Calculated properties

When AgBiPtTe3 [Pnma, No. 62] is calculated with r2SCAN+rVV10, the plasma frequency is 1.72 eV, the root mean square (RMS) electron velocity on the Fermi surface is 4.38 ×10⁵ m/s, the electrical resistivity times electron MFP is 80.1 ×10⁻¹⁶ Ω m², the ωp,min is 1.24 eV, the maximum plasma frequency is 2.09 eV and the electrical resistivity times electron mean free path (ρ·λ) for transport along the best axis is 56.7 ×10⁻¹⁶ Ω m².
We ran r²SCAN on La2TiRh4As3 [P-4m2] and found that its plasma frequency is 1.87 eV, its root mean square (RMS) electron velocity on the Fermi surface is 1.94 ×10⁵ m/s, its electrical resistivity times electron MFP is 31.8 ×10⁻¹⁶ Ω m², its ωp,min is 1.82 eV, its maximum plasma frequency is 1.89 eV and its electrical resistivity times electron mean free path (ρ·λ) for transport along the best axis is 30.5 ×10⁻¹⁶ Ω m².
When Co3Ni2Ir3 [C2/m, No. 12] is calculated with r²SCAN, the plasma frequency is 5.39 eV, the root mean square (RMS) electron velocity on the Fermi surface is 3.49 ×10⁵ m/s, the electrical resistivity times electron MFP is 7.00 ×10⁻¹⁶ Ω m², the ωp,min is 4.16 eV, the maximum plasma frequency is 6.42 eV and the electrical resistivity times electron mean free path (ρ·λ) for transport along the best axis is 5.12 ×10⁻¹⁶ Ω m².
When YIr2Ga3 [Cmcm, No. 63] is calculated with r²SCAN, the plasma frequency is 4.47 eV, the root mean square (RMS) electron velocity on the Fermi surface is 6.35 ×10⁵ m/s, the electrical resistivity times electron MFP is 16.4 ×10⁻¹⁶ Ω m², the ωp,min is 3.97 eV, the maximum plasma frequency is 5.28 eV and the electrical resistivity times electron mean free path (ρ·λ) for transport along the best axis is 12.6 ×10⁻¹⁶ Ω m².